Simulation summary

orthorhombic ErAsTe (Pnma, no. 62) by r²SCAN => NN As–As separation 2.60 angstrom, shortest Er–As distance 2.97 angstrom, shortest Er–Te distance 3.09 angstrom
hexagonal Hf$_{3}$Sn (P6$_{3}$/mmc, no. 194) by r²SCAN => NN Hf–Hf separation 3.11 angstrom, shortest Hf–Sn distance 3.12 angstrom
orthorhombic Ca$_{2}$YZn$_{4}$Si$_{4}$ (Immm, no. 71) by r²SCAN => NN Si–Si separation 2.32 angstrom, shortest Zn–Si distance 2.37 angstrom, shortest Ca–Si distance 3.12 angstrom, shortest Y–Zn distance 3.12 angstrom
monoclinic CrXeF$_{6}$ (P2$_{1}$/c, no. 14) by r2SCAN+U+rVV10 => shortest Cr–F distance 1.72 angstrom, shortest Xe–F distance 1.94 angstrom